Calculated properties

With SevenNet-0 (machine-learned potential), we obtain for Be1 Mg1 Mn4 Se6 (space group P3m1, trigonal) a lowest ω_opt(Γ) (< 0 if imaginary) of 26.86 cm^-1.
With PET-OMAD-S (machine-learned potential), we obtain for InB2P2Sb (space group P3m1) a lowest ω_opt(Γ) (< 0 if imaginary) of 74.38 cm^-1.
With PET-OMAD-S (machine-learned potential), we obtain for Al1 Ti1 Zn1 (space group Immm, orthorhombic) a lowest ω_opt(Γ) (< 0 if imaginary) of 86.71 cm^-1.
Calculations on Mn2 P2 Sr1 (space group P-3m1, trigonal) with DFT-r2SCAN (remark: doubtful: it relaxed to a cell whose proportions differ from the given one's by over 8%) yield a lowest ω_opt(Γ) (< 0 if imaginary) of 117.0 cm^-1.
With DFT-r2SCAN, we obtain for Au2 Cu1 Ta4 (space group Cmmm, orthorhombic) a lowest ω_opt(Γ) (< 0 if imaginary) of 52.39 cm^-1.
With DFT-PBEsol, we obtain for Cd3 Mg1 S4 (space group P-43m, cubic) a lowest ω_opt(Γ) (< 0 if imaginary) of 48.21 cm^-1, a mean phonon thermal conductivity κph at a temperature of 300 K of 9.851 W/m·K and a mean phonon thermal conductivity κph at room temperature, excluding phonon-isotope scattering of 10.28 W/m·K.
With PBE0-1/3, we obtain for Al3 As1 Ga1 Sb3 (space group Pmm2, orthorhombic) (+0.75% (100) biaxial strain) a lowest ω_opt(Γ) (< 0 if imaginary) of 67.97 cm^-1.
With MACE-MPA-0 (machine-learned potential), we obtain for Ag1 In1 Ir1 Zr1 (space group F-43m, cubic) a lowest ω_opt(Γ) (< 0 if imaginary) of 60.74 cm^-1.
With r²SCAN+D3(BJ), we obtain for In3GaSe3S (space group Cm) a lowest ω_opt(Γ) (< 0 if imaginary) of 44.64 cm^-1.
Calculations on Ba1 Bi1 O6 Sb1 (space group P312, trigonal) with DFT-HSE06 yield a lowest ω_opt(Γ) (< 0 if imaginary) of 85.86 cm^-1.
Calculations on trigonal AgC2N3 (space group P3121) (+2.25% shear strain between [0001] and [11-20]) with DFT-r2SCAN yield a lowest ω_opt(Γ) (< 0 if imaginary) of 11.67 cm^-1, an orientationally averaged electronic relative permittivity εr,∞ of 3.619 and an orientationally averaged refractive index in the long-wavelength limit of 1.902.
Calculations on CaSc2ZrO6 (space group R3) (at 7.5 GPa) with r²SCAN+D3(BJ) yield a lowest ω_opt(Γ) (< 0 if imaginary) of 190.5 cm^-1, an orientationally averaged electronic relative permittivity εr,∞ of 4.207, an orientationally averaged refractive index in the long-wavelength limit of 2.051 and a birefringence Δn (ne − no) of -0.076.